Ni5Si2 [Cccm] by r2SCAN meta-GGA => modulus of rigidity 62 GPa, modulus of elasticity in tension 170 GPa
tr6-calcium digermanide by r2SCAN meta-GGA => lightness in the CIE L*a*b* color space 75, a* (CIELAB colour) -2, CIELAB b* (+ yellow, − blue) -5, chroma C* 5
beta-indium iodate by HSE06 hybrid DFT => calculated smallest direct band-gap energy Eg,dir 4.54 eV, calculated fundamental gap including spin–orbit effects 4.45 eV, calculated minimum direct band gap with spin-orbit coupling 4.51 eV
BaLa2O2 [#139] by r2SCAN meta-GGA => metric chroma (C*) 21, perceptual lightness L* 60.3, CIELAB a* 2, CIELAB b* 21, solar absorptivity of a planar surface 64 %, light transmittance τv of a layer of thickness 200 nm under daylight illumination 0.00 %
Ba2Ge2Bi [#65] by r2SCAN+rVV10 => Ba 5d contribution to N(EF) in states per eV per Ba atom 0.34, Ge 4s contribution to N(EF) in states per eV per Ge atom 0.034, Ge 4p contribution to N(EF) in states per eV per Ge atom 0.39, Bi 6s contribution to N(EF) in states per eV per Bi atom 0.036, Bi 6p contribution to N(EF) in states per eV per Bi atom 0.46
MgPb2Ge2S5 [#160], with the lattice vectors of MgPb2Sn2S5 by GGA-PBEsol => lowest zone-center optical phonon frequency (negative if imaginary) -79.39 cm^-1
alpha-molybdenum(II) chloride by HSE06 hybrid DFT => calculated E_gap 3.58 eV
P4/mmm NbRu(101) on P63/mmc Tl(0001) by r2SCAN+rVV10 => ideal work of separation 2.02 J m⁻², minimum interfacial distance 2.78 Å, V_CPD 0.711 eV
BaAl4Sb2O12 [#87], hole carriers by HSE06 + SOC => Seebeck coefficient α for a doping density of 1e+18/cm³ at 300 K 586 uV/K, Seebeck coefficient α for a doping density of 1e+19/cm³ at 300 K 389 uV/K, Seebeck coefficient α for a doping density of 1e+20/cm³ at 300 K 200 uV/K, Seebeck coefficient α for a doping density of 1e+21/cm³ at 300 K 52 uV/K
Sr2(CN2)Cl2 [#12], at 600 kelvin by r2SCAN meta-GGA => third-order force as a percentage of the second-order force for classical thermal displacements 23
ordered Cs1.5K0.5ZnSn [#6] by r2SCAN shifted to the HSE06 gap => refractive index extrapolated to infinite wavelength 3.06, electronic contribution to the dielectric constant 9.37, n(589 nm) 3.75, Δn(λ → ∞) 0.663, Δn(589 nm) 1.237, optical absorption edge at 1 μm⁻¹ (direct transitions only) 0.92 eV
Cu2In3Bi2 [#12] by r2SCAN+SOC => calculated E_gap 0.00 eV
Rb4CoSi2O7 [#2] by r2SCAN+U => electron density-of-states effective mass 13 m_0, NC (300 K) 1.2e+21 cm⁻³, energy separation to the next conduction band of the same spin 0.03 eV, energy separation to the opposite-spin conduction band minimum 0.13 eV, hole mass 7.2 m_0, hole density-of-states effective mass 6.9 m_0
Ba3Au [#123] by r2SCAN meta-GGA => small-sphere absorption in water over the 400–700 nm range 44 μm²/μm³, small-sphere absorption in water over the 700–1350 nm range 9.8 μm²/μm³
Hf2FeCo [#123] by r2SCAN + SOC => μ₀M_spin 0.22 T
FeRh2Al8 [#71] by r2SCAN meta-GGA => stiffness coefficient c44 109 GPa, stiffness coefficient c55 102 GPa, stiffness coefficient c66 70.3 GPa
Sr3Al2P4 [#15], n-type carriers by r2SCAN + SOC => Seebeck coefficient α for a doping density of 1e+18/cm³ at 300 K -465 uV/K, Seebeck coefficient α for a doping density of 1e+19/cm³ at 300 K -270 uV/K, Seebeck coefficient α for a doping density of 1e+20/cm³ at 300 K -111 uV/K, Seebeck coefficient α for a doping density of 1e+21/cm³ at 300 K -64 uV/K
C18H13BrN2O2 [#7] by r2SCAN+rVV10 => formation energy -0.08 eV per atom
Ga7Sb5As2 [R3m], at 2 GPa by PBE0+SOC => calculated direct band gap 0.646 eV
magnesium aluminate (MgAl2O4) [#160] by HSE06 hybrid DFT => calculated E_gap 6.49 eV
Ti2Ir6B [#225] by r2SCAN meta-GGA => stiffness coefficient c11 527 GPa, stiffness coefficient c12 200 GPa, stiffness coefficient c44 171 GPa
Li2SiS3 [#36] by AMSET without the carriers' screening of phonons (r2SCAN's bands fitted to HSE06's, with spin-orbit coupling) => polar optical phonon (POP) fraction of intrinsic hole scattering at 600 K 88 %, ratio of the maximum p-type power factor along the best axis to the worst-axis power factor at the same carrier concentration (AMSET, 600 K) 2.5, maximum p-type power factor along the best axis at 600 K from AMSET 10.3 μW/(cm K²), hole conductivity σp from AMSET (10¹⁹ holes/cm³, 600 K) 5 S/cm, AMSET-calculated mobility at 600 K for a hole concentration of 10¹⁹ cm⁻³ 3 cm2/V·s
BaRh2Ge4S6 [#61], bromine on the sulfur site, 8c site at fractional coordinates (0.0, 0.55, 0.0), growth optimized for forming this defect by r2SCAN with HSE06 band edges => defect formation enthalpy with the Fermi energy at midgap 0.89 eV
Sc2ZrGa [#123] by r2SCAN meta-GGA => g(EF) 0.84 per eV per atom
Cr5Ga [#65] by r2SCAN meta-GGA => avg. Bader charge (Cr) 0.11 e, avg. Bader charge (Ga) -0.56 e
Hf5ZrN6 [#12], Ag at infinite dilution by r2SCAN meta-GGA => silver heat of solution 2.14 eV, enthalpy of solution of Ag at saturation 2.14 eV, relaxation volume of the Ag solute 2.6 Å3
rutile SnO2 [P42/mnm], N on O's site next to N on O's site by PBE0 => (3+/2+) charge transition level above the VBM 1.99 eV, (2+/0) charge transition level above the VBM 2.34 eV, (0/-) charge transition level above the VBM 2.79 eV, (-/2-) charge transition level above the VBM 3.20 eV
Sc2TiCu3 [Cmmm] by GGA-PBEsol => DOS within ~0.2 eV of EF 1.077 states/eV per atom, spin polarisation of the electronic states near the Fermi level 23.95 %, modulus of rigidity (Hill average) 32.82 GPa, VRH Young's modulus 89.51 GPa, max. atomic spin moment ms 0.429 Bohr magnetons, Poisson's ratio (Voigt–Reuss–Hill average) 0.364
Hg2SeTe [I-42d], on the lattice of Cd2SeTe by r2SCAN meta-GGA => lowest zone-center optical phonon frequency (negative if imaginary) 10.96 cm^-1
YPtCuSi2 [#129] by r2SCAN meta-GGA => unscreened plasma energy of the conduction electrons 5.45 eV, lowest of the three principal unscreened plasma energies 4.42 eV, first (lowest) plasmon energy 17.39 eV, localized surface plasmon resonance quality factor −ε1/ε2 at 633 nm 0.05, absorptance averaged over the solar spectrum in the opaque limit 43 %, VLT (10 nm film) 35 %
Rb2PaU2Se6 [#12] by r2SCAN+rVV10 => U 5f electron count per atom (filled states) 3.1, DOS-weighted average of E − E_VBM over occupied U 5f states -0.44 eV, Se 4p electron count per atom (filled states) 4.6, DOS-weighted average of E − E_VBM over occupied Se 4p states -3.22 eV
WAsS5 [#15] by MACE-MPA-0 (machine-learned potential) => modulus of rigidity (Hill average) 13.49 GPa, VRH Young's modulus 35.10 GPa, Poisson's ratio (Voigt–Reuss–Hill average) 0.301, speed of sound (longitudinal, polycrystalline) 3.285 km s⁻¹, polycrystalline shear wave velocity 1.753 km s⁻¹, θD from the mean sound velocity 206.1 K